Calculations on RhZnSb (space group F-43m, #216) with r²SCAN yield a volume of the unit cell of 224.3 Å³, a number of atoms in the cell of 12 and a volume per atom of 18.69 Å³.

With r2SCAN+rVV10, we obtain for CsCu2Br3 (space group Cmcm, #63) a unit cell volume of 669.6 Å³, a number of atoms in the cell of 24 and a volume per atom of 27.90 Å³.

Calculations on La3ScO6 (space group R-3) with r²SCAN yield a unit cell volume (hexagonal axes) of 991.2 Å³ and a number of atoms in the cell of 60.

Calculations on Ba2AgIn4Al3 (space group P-4m2, #115) with HSE06 yield a unit cell volume of 267.1 Å³, a number of atoms in the cell of 10 and a volume per atom of 26.71 Å³.

Calculations on MgCN2 (space group R-3m, #166) with r2SCAN+rVV10 yield a cell volume V (hexagonal axes) of 129.1 Å³ and a number of formula units Z of 3.

Calculations on K2InBiCl6 (space group R3, #146) with r²SCAN yield a volume of the unit cell (hexagonal axes, Z = 3) of 1021 Å³ and a volume per atom of 34.04 Å³.

Calculations on Ag2F5 (space group P4/m, #83) with r²SCAN yield a conventional cell volume of 129.7 Å³ and a number of formula units Z of 1.

Calculations on PbSiGe2 (space group R3m, #160) with MACE-MPA-0 (machine-learned potential) yield a unit cell volume (hexagonal axes, Z = 3) of 317.3 Å³ and a volume per atom of 26.44 Å³.

With PBEsol, we obtain for La2Ti2O5Te (space group P4/mmm, #123) a conventional cell volume of 153.1 Å³, a number of formula units Z of 1 and a volume per atom of 15.31 Å³.

With PBEsol, we obtain for Mg3Hg2In (space group Pmma) a conventional cell volume of 252.1 Å³ and a number of atoms in the cell of 12.

Calculations on CaBi2NiO6 (space group P21/c, #14) with r2SCAN+U yield a unit cell volume (20 atoms) of 260.0 Å³ and a volume per atom of 13.00 Å³.

Calculations on ZnPbSn2P3Sb (space group P1) with HSE06 yield a volume of the conventional unit cell (8 atoms) of 219.6 Å³.